Computed values

Formula; Symmetry; Theory; Result
orthorhombic Al2Zn2Y; Fmmm; MACE-MPA-0 (machine-learned potential); unit cell volume (20 atoms) 372.5 Å³
GeHfO4; P21/c; r2SCAN+D3(BJ)-ATM; "unit cell volume 129.8 Å³; number of atoms in the cell 12"
NiGaGe; F-43m; r²SCAN; unit cell volume (12 atoms) 177.8 Å³
orthorhombic NbInO4; Cmmm; r²SCAN; "unit cell volume 148.3 Å³; number of formula units Z 2"
tetragonal Sn2Au2Sr; P4/nmm; r²SCAN; "unit cell volume (10 atoms) 251.8 Å³; volume per atom 25.18 Å³"
tetragonal GaSb; P4_2/mnm; GGA-PBEsol; "unit cell volume (Z = 4) 240.7 Å³; volume per atom 30.08 Å³"
tetragonal Co2RhTa; P4/mmm; GGA-PBE; "unit cell volume 52.07 Å³; number of formula units Z 1"
monoclinic Sn5Co4; C2/m; r²SCAN; "unit cell volume 3550 Å³; number of atoms in the cell 144; volume per atom 24.65 Å³"
Pt2Pd2Te6SeS; Cm; rev-vdW-DF2; "unit cell volume 579.9 Å³; number of formula units Z 2"
tetragonal Bi2CoZr4; I4/mcm; r²SCAN; unit cell volume (Z = 4) 647.4 Å³
hexagonal Mg3YN3; P6_3/mmc; r²SCAN; "unit cell volume (Z = 2) 183.8 Å³; volume per atom 13.13 Å³"
monoclinic MoTiHf2O8; C2/m; PET-OMat-S (machine-learned potential); "unit cell volume 288.9 Å³; number of formula units Z 2"
trigonal AuSbTe; P3m1; r2SCAN+rVV10; unit cell volume (3 atoms) 75.72 Å³
triclinic C8H14O4; P1; PET-OMAD-S+D3(BJ) (machine-learned potential); "unit cell volume 203.3 Å³; number of atoms in the cell 26; volume per atom 7.820 Å³"
tetragonal CsRbSe; P4/nmm; PET-OMat-S (machine-learned potential); unit cell volume (6 atoms) 273.1 Å³
Zr2S2SeTe; P3m1; vdW-DF; "unit cell volume 168.0 Å³; number of atoms in the cell 6"
orthorhombic MnCrBaO4; Pmn2_1; PBE+U; "unit cell volume (Z = 4) 401.2 Å³; volume per atom 14.33 Å³"
orthorhombic LiHSe; Amm2; rev-vdW-DF2; "unit cell volume (6 atoms) 107.6 Å³; volume per atom 17.93 Å³"
BiSbAsP; P1; r²SCAN; unit cell volume (8 atoms) 212.5 Å³
tetragonal LiAu; I4_1/amd; PET-MAD-S 1.6 (machine-learned potential); "unit cell volume (Z = 4) 124.2 Å³; volume per atom 15.53 Å³"
monoclinic CdMg2TeSe2; P2_1; GGA-PBEsol; unit cell volume (Z = 2) 347.1 Å³
Si7Ge5; Cm; PET-OMAD-S (machine-learned potential); unit cell volume (Z = 2) 394.1 Å³
orthorhombic Mg3STe2; Immm; revPBE; "unit cell volume (Z = 2) 295.6 Å³; volume per atom 24.63 Å³"
farringtonite Mg3(PO4)2; P21/c; r²SCAN; "unit cell volume 316.7 Å³; number of formula units Z 2"